DFT results

With DFT-r2SCAN, we obtain for AgGaTe<sub>2</sub> in I-42d, No. 122 a D<sub>calc</sub> of 5.85 g/cm³, an energy relative to competing phases of -40 meV per atom and a cohesive energy per atom of 2.90 eV per atom. In the lab, it shows a density of 6.05 g/cm³ (chalcopyrite, X-ray) and a cohesive energy of 2.81 eV per atom (heat of atomization).
With r2SCAN+rVV10, we obtain for BiAuSc<sub>2</sub>O<sub>6</sub> in Imm2, No. 44 a D<sub>calc</sub> of 7.90 g/cm³, an energy relative to competing phases of 25 meV per atom and a cohesive energy per atom of 5.52 eV per atom.
Calculations on LaPtCd in Cmcm with DFT-r2SCAN yield a D<sub>calc</sub> of 10.02 g/cm³, an energy relative to competing phases of 34 meV per atom, a cohesive energy per atom of 4.47 eV per atom and a Fermi-level density of states of 0.47 per eV per atom.
Calculations on Ba<sub>2</sub>O(SO<sub>4</sub>) in P2<sub>1</sub>/c, No. 14 with DFT-r2SCAN yield a D<sub>calc</sub> of 4.54 g/cm³, an energy relative to competing phases of 21 meV per atom and a cohesive energy per atom of 5.16 eV per atom.
With DFT-r2SCAN, we obtain for Zn<sub>4</sub>Ga<sub>2</sub>Al<sub>3</sub> in P3m1, No. 156 a D<sub>calc</sub> of 5.59 g/cm³.
With DFT-r2SCAN, we obtain for Co4Ga3Ge in P4/mmm a D<sub>calc</sub> of 9.16 g/cm³.
Calculations on La<sub>3</sub>CuO in Cmcm, No. 63 with DFT-r2SCAN yield a D<sub>calc</sub> of 6.77 g/cm³.
Calculations on UCr<sub>2</sub>Si<sub>2</sub> in I4/mmm, No. 139 with DFT-r2SCAN yield a D<sub>calc</sub> of 7.78 g/cm³.